Simulation summary

phonons at Γ and the response to a field (r²SCAN) predicts that stannite CuZn2InS4 has a static permittivity, as AMSET was given it of 9.6 and a polar phonon's effective energy of 38 meV.

phonons at Γ and the response to a field (r²SCAN) predicts that LaGaOSe2 in #29 has a static permittivity, as AMSET was given it of 15.7 and a polar phonon's effective energy of 33 meV.

phonons at Γ and the response to a field (r²SCAN+rVV10) predicts that NaBiTeSe in #160 (temperature: 300, bands: hse06, carriers: holes, doping: 19) has a static permittivity, as AMSET was given it of 41.4 and a polar phonon's effective energy of 20 meV.

phonons at Γ and the response to a field (r²SCAN) gives AgZn2InSe4 in #121 (temperature: 900, bands: hse06, carriers: electrons, doping: 19) a static permittivity, as AMSET was given it of 10.4 and a polar phonon's effective energy of 27 meV.

phonons at Γ and the response to a field (r²SCAN+rVV10) gives olivine-type Mg2GeS4 a static permittivity, as AMSET was given it of 9.1 and a polar phonon's effective energy of 45 meV.

phonons at Γ and the response to a field (r²SCAN) predicts that chalcopyrite ZnSiAs2 in #122 has a static permittivity, as AMSET was given it of 12.6 and a polar phonon's effective energy of 35 meV.

phonons at Γ and the response to a field (r²SCAN+rVV10) predicts that CaSc2Te4 in #12 (temperature: 300, bands: hse06, carriers: holes, doping: 19) has a static permittivity, as AMSET was given it of 16.4 and a polar phonon's effective energy of 29 meV.

phonons at Γ and the response to a field (r²SCAN+rVV10) gives KSb3O4Cl2 in #38 a static permittivity, as AMSET was given it of 28.6 and a polar phonon's effective energy of 38 meV.

phonons at Γ and the response to a field (r²SCAN) predicts that Cu2ZnSiTe4 in I-4 (temperature: 600, bands: hse06, carriers: electrons, doping: 19) has a static permittivity, as AMSET was given it of 12.5 and a polar phonon's effective energy of 25 meV.

phonons at Γ and the response to a field (r²SCAN+rVV10) predicts that Ga2Te3 in #9 has a static permittivity, as AMSET was given it of 13.2 and a polar phonon's effective energy of 18 meV.

phonons at Γ and the response to a field (r²SCAN) predicts that Ga2SiS in #122 has a static permittivity, as AMSET was given it of 13.9 and a polar phonon's effective energy of 36 meV.

phonons at Γ and the response to a field (r²SCAN) gives RbCuHfSe3 in P21/m a static permittivity, as AMSET was given it of 14.6 and a polar phonon's effective energy of 20 meV.

phonons at Γ and the response to a field (r²SCAN+rVV10) gives ZnSiSb2 in #122 (temperature: 600, bands: hse06, carriers: holes, doping: 19) a static permittivity, as AMSET was given it of 14.9 and a polar phonon's effective energy of 27 meV.